First-principles data

Formula; Space group; Case; Method; Remark; VBM depth below vacuum [eV]
Ca3V2O8; C2/m; (20-1) surface; r2SCAN meta-GGA; -; 5.51
Ag2BInS4; I-4; (101) surface plane, top layer S, then B, S and In, from the bulk band edges; HSE06 hybrid DFT; -; 6.45
Ca2B2O5; P21/c; (10-4) surface, ending in O over 2 O, from the bulk band edges; HSE06 hybrid DFT; -; 7.02
Ba2SiTe4; P2_1/m; (001) surface plane, top layer Ba, then Te, from the bulk band edges; HSE06 hybrid DFT; -; 4.18
CoC4N2H4Cl2; -; As_C center in a sheet, 1 of 8 replaced; HISS; doubtful: the run may have ended in a false, metastable or unconverged electronic or spin state; 5.16
Fe3F8·2H2O; P-1; (111) surface, ending in 2 H over O, half a plane of F and F, from the bulk band edges; HSE06 hybrid DFT; -; 5.82
AgInSeS; Cc; (010) surface, ending in InSeS over Ag, from the bulk band edges; r2SCAN+rVV10; -; 5.78
low-temperature 4H-strontium manganite; -; (010) surface plane, top layer a half layer of Sr2O2, then 2 O, from the bulk band edges; r2SCAN+U; -; 4.92
monoclinic barium magnesium disilicate; -; (010) surface plane, top layer 2 Ba, then 2 O, from the bulk band edges; r2SCAN meta-GGA; -; 4.15
perovskite sodium nickel fluoride; -; (010) surface plane, top layer F, then Ni, from the bulk band edges; HSE06 hybrid DFT; -; 7.87
Zn3S2Se; Cmc21; (110) surface, 7.6 Å film; r2SCAN meta-GGA; -; 6.33
ScGa(BO3)2; R-3; (10-14) surface; r2SCAN meta-GGA; -; 7.35
C2La2N4O; C2/c; (20-1) surface plane, top layer La, then N, from the bulk band edges; HSE06 hybrid DFT; -; 5.24
H7LiMg2Ru; P6_3/mmc; (10-11) surface plane, top layer MgH3 (out of LiMgH3), then H (out of MgH2), Ru, MgH (out of MgH2) and LiMgH3, from the bulk band edges; r2SCAN meta-GGA; -; 5.69
NiTaO4; P2/c; (110) surface; r2SCAN meta-GGA; -; 6.59
Mg2N3Ta; C2/c; (110) surface plane, t_film = 5.0 Å; r2SCAN meta-GGA; -; 4.58